Simulation summary

CoTi2WN5 in Cm, #8 by DFT (r2SCAN) -> unit-cell volume (18 atoms) 190.1 Å³
AgZnAuI4 in I-4 by DFT (r2SCAN) -> unit-cell volume (Z = 2) 493.5 Å³
PtNiRu2 in P4mm, #99 by MACE-MPA-0 (machine-learned potential) -> unit-cell volume 54.81 Å³, number of formula units Z 1, volume per atom 13.70 Å³
Nb3TeI7 in P6_3mc, #186 by r²SCAN+rVV10 -> unit-cell volume 709.1 Å³, number of formula units Z 2
AgAuB4C4 in P2/m, #10 by DFT (PBE) -> unit-cell volume 118.0 Å³, number of formula units Z 1
BAl2As3 in P3m1, #156 by BLYP -> unit-cell volume (6 atoms) 130.2 Å³
Sn3TeSe5 in P3m1, #156 by r²SCAN+D3(BJ) -> unit-cell volume 245.6 Å³, number of atoms in the cell 9
4H-Cu in P63/mmc by PBEsol+D3(BJ) -> unit-cell volume (4 atoms) 43.39 Å³, volume per atom 10.85 Å³
Ba3SrRhAu in Pmm2 by PET-OMat-S (machine-learned potential) -> unit-cell volume (Z = 1) 236.4 Å³, volume per atom 39.40 Å³
LaTaO4 in C2/c by DFT (r2SCAN) -> unit-cell volume 331.7 Å³, number of formula units Z 4
CdFeCl4 in P-42c by r²SCAN+U+rVV10 -> unit-cell volume 323.3 Å³, number of formula units Z 2, volume per atom 26.94 Å³
LiRuF4 in Cmmm, #65 by r²SCAN+rVV10 -> unit-cell volume (Z = 2) 132.4 Å³
Ga2AlTe3 in C2/m, #12 by DFT (r2SCAN) -> unit-cell volume (24 atoms) 782.2 Å³, volume per atom 32.59 Å³
Li3MnCl6 in C2 by r²SCAN+U -> unit-cell volume (Z = 2) 408.8 Å³
SmCrO3 in Pnma by RPBE -> unit-cell volume 236.2 Å³, number of formula units Z 4
face-centered cubic Ar by r²SCAN+D3(BJ) -> unit-cell volume (4 atoms) 148.6 Å³
BaLiSi in P6_3/mmc, #194 by r²SCAN+SOC -> unit-cell volume (6 atoms) 174.3 Å³
LaZnSi2 in I4_1/amd, #141 by DFT (r2SCAN) -> unit-cell volume 636.5 Å³, number of atoms in the cell 32
HfTi3N2 in Amm2 by DFT (r2SCAN) -> unit-cell volume 156.6 Å³, number of atoms in the cell 12, volume per atom 13.05 Å³
NaBaOH in P4/nmm, #129 by DFT (PBEsol) -> unit-cell volume (8 atoms) 134.4 Å³, volume per atom 16.79 Å³
NaY(SO4)2 in I-4 by DFT (r2SCAN) -> unit-cell volume 262.8 Å³, number of formula units Z 2, volume per atom 10.95 Å³
La3Tl2Al in C2/m by hybrid DFT (HSE06) -> unit-cell volume 363.0 Å³, number of formula units Z 2, volume per atom 30.25 Å³
SrMgCu2P2 in C2/m, #12 by DFT (PBEsol) (remark: doubtful: it relaxed to a cell whose proportions differ from the given one's by over 8%) -> unit-cell volume (Z = 2) 206.8 Å³
Zr2N2Se in P-3m1 by DFT (PBEsol) -> unit-cell volume (Z = 1) 74.90 Å³
YBiGeO5 in Pbca, #61 by DFT (r2SCAN) -> unit-cell volume (Z = 8) 904.3 Å³, volume per atom 14.13 Å³
CdInGaO4 in Imma, #74 by DFT (PBE) -> unit-cell volume (28 atoms) 369.5 Å³
Ta3RhPt2 in P4/mmm, #123 by PET-OMat-S (machine-learned potential) -> unit-cell volume (6 atoms) 97.49 Å³, volume per atom 16.25 Å³
Al3Zn in Pm-3m, #221 by AM05 -> unit-cell volume 61.50 Å³, number of atoms in the cell 4
KAgHF6 in P1, #1 by DFT (r2SCAN) -> unit-cell volume (Z = 1) 130.4 Å³, volume per atom 14.49 Å³
TiSn2Si3O12 in P2, #3 by DFT (PBEsol) -> unit-cell volume (Z = 1) 271.8 Å³
CaPtSi in P4/nmm by PET-OMat-S (machine-learned potential) -> unit-cell volume (6 atoms) 123.8 Å³, volume per atom 20.63 Å³
PbGe3 in P-4m2, #115 by DFT (PBEsol) -> unit-cell volume (4 atoms) 107.9 Å³